Formula & Symmetry & Method & rms vibrational amplitude of strontium in the c direction at 298 K [Å] & Root mean square atomic displacement (Sr, ⊥ c, 298 K) [Å] & rms vibrational amplitude of tellurium in the c direction at 298 K [Å] & Root mean square atomic displacement (Te, ⊥ c, 298 K) [Å] & rms vibrational amplitude of selenium in the c direction at 298 K [Å] & Root mean square atomic displacement (Se, ⊥ c, 298 K) [Å] \\
\hline
tetragonal ordered SrTe$_{0.2}$Se$_{0.8}$ & I4/m & r²SCAN+rVV10 & 0.101 & 0.101 & 0.091 & 0.099 & 0.101 & 0.098 \\